DFT results

Calculations on Au1 Ni4 (R-3m) (at 4 GPa) with r2SCAN yield a change in volume of -1.995 %.